DFT results

TaNbP2 (P-6) was studied in PET-OMAD-S (machine-learned potential), where its volume of the conventional unit cell equals 210.6 Å³ and its number of formula units Z equals 3.
ordered Zr0.5Ti0.5O2 (P-3m1) was studied in PBEsol, where its unit-cell volume equals 650.1 Å³ and its number of atoms in the cell equals 24.
Within r2SCAN, ScTiO3 (Pnma) is found to have a unit cell volume (20 atoms) of 208.8 Å³ and a volume per atom of 10.44 Å³.
NbMo2Ni (R-3m) was studied in PET-OMat-S (machine-learned potential), where its unit cell volume (hexagonal axes) equals 186.0 Å³ and its number of formula units Z equals 3.
Al6NP3As2 (Pm) was studied in MACE-MPA-0+D3(BJ) (machine-learned potential), where its unit cell volume (Z = 1) equals 227.2 Å³.
Na6Ni3MnSb2O12 (P2) was studied in r²SCAN+U, where its unit-cell volume equals 265.0 Å³ and its number of atoms in the cell equals 24.
AuCuO (Cmme) was studied in PBE+D3 (remark: doubtful: it relaxed to a cell whose proportions differ from the given one's by over 8%), where its unit cell volume (12 atoms) equals 187.2 Å³.
2H-barium manganese trioxide (P6_3/mmc) was studied in PET-OMat-S (machine-learned potential), where its unit cell volume equals 144.1 Å³, its number of formula units Z equals 2 and its volume per atom equals 14.41 Å³.
Within SG4, ordered Mg0.2Cd0.4Zn0.4O (F222) is found to have a cell volume V (40 atoms) of 540.0 Å³.
AlBP2 (P3m1) was studied in PET-OMat-S (machine-learned potential), where its volume of the unit cell equals 193.2 Å³, its number of formula units Z equals 3 and its volume per atom equals 16.10 Å³.
Within r2SCAN, CaMg13 (Fm-3c) is found to have a volume of the unit cell (112 atoms) of 2830 Å³ and a volume per atom of 25.27 Å³.
thallium(I) pertechnetate (Pnma) was studied in r²SCAN+rVV10, where its conventional cell volume equals 397.7 Å³ and its number of formula units Z equals 4.